{"formula": "C28H26N2Te2", "sg": "P-1", "xc": "r2SCAN+rVV10", "electric field gradient V_zz at N [×10²¹ V/m²]": -8.39, "asymmetry parameter of the electric field gradient at N": 0.06, "N quadrupolar coupling magnitude [MHz]": 4.15, "N NQR frequency ν_NQR (highest line) [MHz]": 3.18, "electric field gradient V_zz at Te [×10²¹ V/m²]": -76.5, "asymmetry parameter of the electric field gradient at Te": 0.64}
{"formula": "Cu3SbS2", "sg": "C2/m", "xc": "r2SCAN", "electric field gradient V_zz at Sb [×10²¹ V/m²]": 38.7, "asymmetry parameter of the electric field gradient at Sb": 0.74, "Sb quadrupolar coupling magnitude [MHz]": 508, "Sb NQR frequency ν_NQR (highest line) [MHz]": 140}
{"formula": "UCo4B4", "sg": "P42/nmc", "xc": "r2SCAN", "electric field gradient V_zz at Co [×10²¹ V/m²]": -2.14, "asymmetry parameter of the electric field gradient at Co": 0.49, "Co quadrupolar coupling magnitude [MHz]": 21.7, "Co NQR frequency ν_NQR (highest line) [MHz]": 4.54, "electric field gradient V_zz at B [×10²¹ V/m²]": -0.75, "asymmetry parameter of the electric field gradient at B": 0.15}
{"formula": "MnGa", "sg": "I4/mmm", "xc": "r2SCAN", "electric field gradient V_zz at Mn [×10²¹ V/m²]": -1.38, "asymmetry parameter of the electric field gradient at Mn": 0.00, "Mn quadrupolar coupling magnitude [MHz]": 11.0, "Mn NQR frequency ν_NQR (highest line) [MHz]": 3.30, "electric field gradient V_zz at Ga [×10²¹ V/m²]": -7.00, "asymmetry parameter of the electric field gradient at Ga": 0.00}
{"formula": "CsPaSb2", "sg": "R-3m", "xc": "r2SCAN+rVV10", "electric field gradient V_zz at Cs [×10²¹ V/m²]": -11.1, "asymmetry parameter of the electric field gradient at Cs": 0.00, "Cs quadrupolar coupling magnitude [MHz]": 0.922, "Cs NQR frequency ν_NQR (highest line) [MHz]": 0.198, "electric field gradient V_zz at Pa [×10²¹ V/m²]": 13.4, "asymmetry parameter of the electric field gradient at Pa": 0.00}
{"formula": "Na4RuN3", "sg": "Cc", "xc": "r2SCAN", "electric field gradient V_zz at Ru [×10²¹ V/m²]": -10.0, "asymmetry parameter of the electric field gradient at Ru": 0.69, "Ru quadrupolar coupling magnitude [MHz]": 111, "Ru NQR frequency ν_NQR (highest line) [MHz]": 31.0}
{"formula": "Cu(O2)F2", "sg": "C2/m", "xc": "r2SCAN+rVV10", "electric field gradient V_zz at Cu [×10²¹ V/m²]": -18.2, "Cu quadrupolar coupling magnitude [MHz]": 96.6, "Cu NQR frequency ν_NQR (highest line) [MHz]": 48.5, "electric field gradient V_zz at O [×10²¹ V/m²]": 14.3, "asymmetry parameter of the electric field gradient at O": 0.02}
{"formula": "VWSb", "sg": "I4/mmm", "xc": "r2SCAN+rVV10", "electric field gradient V_zz at Sb [×10²¹ V/m²]": -13.9, "asymmetry parameter of the electric field gradient at Sb": 0.00, "Sb quadrupolar coupling magnitude [MHz]": 183, "Sb NQR frequency ν_NQR (highest line) [MHz]": 54.8}
{"formula": "Y2Ti2SiO9", "sg": "C2/m", "xc": "r2SCAN", "electric field gradient V_zz at Si [×10²¹ V/m²]": -1.95, "asymmetry parameter of the electric field gradient at Si": 0.33}
{"formula": "ZnS2O6·6H2O", "sg": "P-1", "xc": "r2SCAN+rVV10", "electric field gradient V_zz at Zn [×10²¹ V/m²]": -1.01, "asymmetry parameter of the electric field gradient at Zn": 0.43, "Zn quadrupolar coupling magnitude [MHz]": 2.97, "Zn NQR frequency ν_NQR (highest line) [MHz]": 0.861, "electric field gradient V_zz at S [×10²¹ V/m²]": -0.64, "asymmetry parameter of the electric field gradient at S": 0.34}
{"formula": "NdFe4B4", "sg": "P42/n", "xc": "r2SCAN", "electric field gradient V_zz at Fe [×10²¹ V/m²]": -5.76, "asymmetry parameter of the electric field gradient at Fe": 0.61, "electric field gradient V_zz at B [×10²¹ V/m²]": 1.16, "asymmetry parameter of the electric field gradient at B": 0.25, "B quadrupolar coupling magnitude [MHz]": 1.14, "B NQR frequency ν_NQR (highest line) [MHz]": 0.574}
{"formula": "SnN2I2", "sg": "C2/m", "xc": "r2SCAN+rVV10", "electric field gradient V_zz at Sn [×10²¹ V/m²]": 0.51, "asymmetry parameter of the electric field gradient at Sn": 0.11, "electric field gradient V_zz at N [×10²¹ V/m²]": -11.5, "asymmetry parameter of the electric field gradient at N": 0.00, "N quadrupolar coupling magnitude [MHz]": 5.68, "N NQR frequency ν_NQR (highest line) [MHz]": 4.27}
{"formula": "CsNa2PSe4", "sg": "I-42m", "xc": "r2SCAN+rVV10", "electric field gradient V_zz at Cs [×10²¹ V/m²]": -3.47, "asymmetry parameter of the electric field gradient at Cs": 0.00, "Cs quadrupolar coupling magnitude [MHz]": 0.288, "Cs NQR frequency ν_NQR (highest line) [MHz]": 0.062, "electric field gradient V_zz at Na [×10²¹ V/m²]": 1.09, "asymmetry parameter of the electric field gradient at Na": 0.00}
{"formula": "Zr2Ni7", "sg": "C2/m", "xc": "r2SCAN", "electric field gradient V_zz at Zr [×10²¹ V/m²]": 4.72, "asymmetry parameter of the electric field gradient at Zr": 0.08, "Zr quadrupolar coupling magnitude [MHz]": 20.1, "Zr NQR frequency ν_NQR (highest line) [MHz]": 6.02}
{"formula": "Y6Ag5Ga", "sg": "Cmmm", "xc": "r2SCAN", "electric field gradient V_zz at Ga [×10²¹ V/m²]": -1.15, "asymmetry parameter of the electric field gradient at Ga": 0.46, "Ga quadrupolar coupling magnitude [MHz]": 4.75, "Ga NQR frequency ν_NQR (highest line) [MHz]": 2.46}
{"formula": "ZrCrAl", "sg": "Imma", "xc": "r2SCAN", "electric field gradient V_zz at Zr [×10²¹ V/m²]": -3.16, "asymmetry parameter of the electric field gradient at Zr": 0.37, "Zr quadrupolar coupling magnitude [MHz]": 13.5, "Zr NQR frequency ν_NQR (highest line) [MHz]": 3.94, "electric field gradient V_zz at Cr [×10²¹ V/m²]": -2.45, "asymmetry parameter of the electric field gradient at Cr": 0.25}
{"formula": "Pd8Bi2As", "sg": "P4/mmm", "xc": "r2SCAN", "electric field gradient V_zz at Bi [×10²¹ V/m²]": 3.95, "asymmetry parameter of the electric field gradient at Bi": 0.00, "Bi quadrupolar coupling magnitude [MHz]": 40.3, "Bi NQR frequency ν_NQR (highest line) [MHz]": 6.71, "electric field gradient V_zz at As [×10²¹ V/m²]": 2.58, "asymmetry parameter of the electric field gradient at As": 0.00}
{"formula": "Y3Pt4Si2", "sg": "C2/m", "xc": "r2SCAN", "electric field gradient V_zz at Si [×10²¹ V/m²]": 4.42, "asymmetry parameter of the electric field gradient at Si": 0.38}
{"formula": "SrMo2O5(SeO3)2", "sg": "P-1", "xc": "r2SCAN+rVV10", "electric field gradient V_zz at Sr [×10²¹ V/m²]": 6.37, "asymmetry parameter of the electric field gradient at Sr": 0.80, "Sr quadrupolar coupling magnitude [MHz]": 47.0, "Sr NQR frequency ν_NQR (highest line) [MHz]": 7.41}
{"formula": "C17H13NO3", "sg": "P-1", "xc": "r2SCAN+rVV10", "electric field gradient V_zz at N [×10²¹ V/m²]": -7.50, "asymmetry parameter of the electric field gradient at N": 0.15, "N quadrupolar coupling magnitude [MHz]": 3.71, "N NQR frequency ν_NQR (highest line) [MHz]": 2.92}
{"formula": "Cs3Ag2ZnF9", "sg": "P4/mmm", "xc": "r2SCAN", "electric field gradient V_zz at Ag [×10²¹ V/m²]": -4.97, "asymmetry parameter of the electric field gradient at Ag": 0.00, "electric field gradient V_zz at Zn [×10²¹ V/m²]": -4.35, "asymmetry parameter of the electric field gradient at Zn": 0.00, "Zn quadrupolar coupling magnitude [MHz]": 12.8, "Zn NQR frequency ν_NQR (highest line) [MHz]": 3.85}
{"formula": "Y2AsTe", "sg": "P63/mmc", "xc": "r2SCAN+rVV10", "electric field gradient V_zz at Te [×10²¹ V/m²]": 3.79, "asymmetry parameter of the electric field gradient at Te": 0.00}
{"formula": "CH6F6N3P", "sg": "R-3m", "xc": "r2SCAN+rVV10", "electric field gradient V_zz at C [×10²¹ V/m²]": 2.65, "asymmetry parameter of the electric field gradient at C": 0.00, "electric field gradient V_zz at H [×10²¹ V/m²]": 3.64, "asymmetry parameter of the electric field gradient at H": 0.18, "H quadrupolar coupling magnitude [MHz]": 0.252, "H NQR frequency ν_NQR (highest line) [MHz]": 0.200}
{"formula": "Zr6Co5Rh", "sg": "Cmmm", "xc": "r2SCAN", "electric field gradient V_zz at Rh [×10²¹ V/m²]": -0.97, "asymmetry parameter of the electric field gradient at Rh": 0.08}
{"formula": "Cu2Th3S7", "sg": "P63", "xc": "r2SCAN", "electric field gradient V_zz at Th [×10²¹ V/m²]": 22.4, "asymmetry parameter of the electric field gradient at Th": 0.62, "Th quadrupolar coupling magnitude [MHz]": 1684, "Th NQR frequency ν_NQR (highest line) [MHz]": 474}
{"formula": "stillwellite-type calcium borophosphate", "xc": "r2SCAN", "electric field gradient V_zz at Ca [×10²¹ V/m²]": -4.92, "asymmetry parameter of the electric field gradient at Ca": 0.43, "Ca quadrupolar coupling magnitude [MHz]": 4.85, "Ca NQR frequency ν_NQR (highest line) [MHz]": 1.02, "electric field gradient V_zz at B [×10²¹ V/m²]": -0.91, "asymmetry parameter of the electric field gradient at B": 1}
{"formula": "Fe3Ni20B6", "sg": "Fm-3m", "xc": "r2SCAN", "electric field gradient V_zz at B [×10²¹ V/m²]": 0.26, "asymmetry parameter of the electric field gradient at B": 0.00, "B quadrupolar coupling magnitude [MHz]": 0.251, "B NQR frequency ν_NQR (highest line) [MHz]": 0.126}
{"formula": "LaMgH5", "sg": "Cmcm", "xc": "r2SCAN", "electric field gradient V_zz at La [×10²¹ V/m²]": -6.77, "asymmetry parameter of the electric field gradient at La": 0.51, "La quadrupolar coupling magnitude [MHz]": 33.7, "La NQR frequency ν_NQR (highest line) [MHz]": 7.03, "electric field gradient V_zz at Mg [×10²¹ V/m²]": 0.87, "asymmetry parameter of the electric field gradient at Mg": 0.94}
{"formula": "C3H9F5OSiTe", "sg": "P21/c", "xc": "r2SCAN+rVV10", "electric field gradient V_zz at Te [×10²¹ V/m²]": -11.7, "asymmetry parameter of the electric field gradient at Te": 0.22}
{"formula": "FrMnFeF6", "sg": "Imma", "xc": "r2SCAN+U", "electric field gradient V_zz at Fe [×10²¹ V/m²]": 4.17, "asymmetry parameter of the electric field gradient at Fe": 0.19}
{"formula": "Ba2Ag4ZnIn3", "sg": "P-4m2", "xc": "r2SCAN", "electric field gradient V_zz at Ba [×10²¹ V/m²]": -1.91, "asymmetry parameter of the electric field gradient at Ba": 0.49, "Ba quadrupolar coupling magnitude [MHz]": 10.9, "Ba NQR frequency ν_NQR (highest line) [MHz]": 5.66, "electric field gradient V_zz at Zn [×10²¹ V/m²]": 4.48, "asymmetry parameter of the electric field gradient at Zn": 0.00}
{"formula": "Sc3FeIn3Ge2", "sg": "P-62m", "xc": "r2SCAN", "electric field gradient V_zz at In [×10²¹ V/m²]": -12.0, "asymmetry parameter of the electric field gradient at In": 0.30, "In quadrupolar coupling magnitude [MHz]": 224, "In NQR frequency ν_NQR (highest line) [MHz]": 37.1, "electric field gradient V_zz at Ge [×10²¹ V/m²]": -6.61, "asymmetry parameter of the electric field gradient at Ge": 0.01}